La₃Pt₂AgIn₃ (P6̄2m, No. 189) was studied in DFT-r2SCAN, where its 400–700 nm absorption cross section per volume of a sphere in water in the small-particle limit equals 18 μm²/μm³ and its 700–1350 nm absorption cross section per volume of a sphere in water in the small-particle limit equals 4.3 μm²/μm³.

Hf₀.₄₆Si₀.₃₉La₀.₁₅O₁.₉₂₅ glass was studied in r²SCAN+rVV10 (remark: a learned potential made the glass), where its ⟨Z*⟩ of Hf equals 4.69 e, its ⟨Z*⟩ of La equals 4.15 e, its ⟨Z*⟩ of O equals -2.12 e and its ⟨Z*⟩ of Si equals 3.38 e.

the Re(101̄0)/Te₃SeO₈(001) interface was studied in r²SCAN+rVV10 with HSE06 band edges (remark: this method failed a lab check: a barrier's change between two metals on one substrate), where its ΦBn equals 3.02 eV and its ΦBp equals 0.897 eV.

Ba₇Au₃ (P6₃mc, No. 186) was studied in DFT-r2SCAN, where its average QTAIM charge of Ba equals 0.79 e and its average QTAIM charge of Au equals -1.79 e.